First-principles data

With DD-r²SCANH with spin-orbit coupling, we obtain for spinel CdY2Se4 in Fd-3m, cubic a theoretical band gap of 1.77 eV.